{"formula": "AuCu3-type UGe₃", "xc": "r2SCAN", "unit-cell volume [Å³]": 75.88, "number of formula units Z": 1, "volume per atom [Å³]": 18.97}
{"formula": "monoclinic LuS₂", "sg": "C2/m, #12", "xc": "r2SCAN", "volume of the conventional unit cell (Z = 4) [Å³]": 259.3}
{"formula": "TiRh3", "sg": "Pm-3m", "xc": "r2SCAN", "unit-cell volume (4 atoms) [Å³]": 55.80, "volume per atom [Å³]": 13.95}
{"formula": "rhombohedral BiTlTe₂", "sg": "R3̄m, #166", "xc": "r2SCAN", "cell volume V (hexagonal axes) [Å³]": 428.2, "number of atoms in the cell": 12}
{"formula": "NiAs-type MgS", "sg": "P63/mmc", "xc": "r2SCAN", "unit-cell volume [Å³]": 70.76, "number of atoms in the cell": 4}
{"formula": "hexagonal Al₃CuNi₂Y₃", "sg": "P6̄2m, #189", "xc": "PBEsol", "unit cell volume (Z = 1) [Å³]": 160.8, "volume per atom [Å³]": 17.87}
{"formula": "tetragonal TaCrSr₂O₆", "sg": "I4/m, #87", "xc": "SevenNet-l3i5 (machine-learned potential)", "remark": "not the ground state", "volume of the conventional unit cell (20 atoms) [Å³]": 254.3}
{"formula": "α-Ti", "xc": "r2SCAN", "volume of the conventional unit cell [Å³]": 34.59, "number of atoms in the cell": 2}
{"formula": "tetragonal RhBaGeSi₂", "sg": "I4mm, #107", "xc": "SCAN+rVV10", "unit-cell volume [Å³]": 195.6, "number of formula units Z": 2, "volume per atom [Å³]": 19.56}
{"formula": "orthorhombic CrU₂N₃", "sg": "Immm, #71", "xc": "PBEsol", "conventional cell volume (Z = 2) [Å³]": 144.8}
{"formula": "monoclinic InAsS", "sg": "C2/m, #12", "xc": "r2SCAN+D3(BJ)", "volume of the conventional unit cell [Å³]": 316.8, "number of formula units Z": 4}
{"formula": "hexagonal ordered K₁.₅Na₁.₅Bi", "sg": "P6̄m2, #187", "xc": "PBEsol", "cell volume V (8 atoms) [Å³]": 300.0}
{"formula": "tetragonal Al₄CuNiPt₂", "sg": "P4mm, #99", "xc": "PBEsol", "unit-cell volume (Z = 1) [Å³]": 106.4}
{"formula": "tetragonal AlGa₄N₄As", "sg": "I4̄m2, #119", "xc": "PBEsol", "unit cell volume (Z = 2) [Å³]": 260.1, "volume per atom [Å³]": 13.00}
{"formula": "VTaFe4", "sg": "F-43m", "xc": "SevenNet-0 (machine-learned potential)", "volume of the conventional unit cell [Å³]": 290.4, "number of formula units Z": 4, "volume per atom [Å³]": 12.10}
{"formula": "tetragonal AlNiCoNb", "sg": "P4₂/mmc, #131", "xc": "PBEsol", "cell volume V [Å³]": 103.0, "number of atoms in the cell": 8, "volume per atom [Å³]": 12.88}